Calculated properties

V<sub>4</sub>O<sub>9</sub> (Pnma, no. 62) by r²SCAN+U => spin polarisation of current 100 %
Cs<sub>2</sub>Cu<sub>2</sub>CrTe<sub>4</sub> (C2/m, no. 12) by r²SCAN+rVV10 => spin polarisation of current 16 %
SrNbV2O8 (P-3m1) by r²SCAN+U => spin polarisation of current 100 %
La<sub>2</sub>CePt<sub>3</sub>Sn<sub>3</sub> (Amm2, no. 38) by r2SCAN => spin polarisation of current -2 %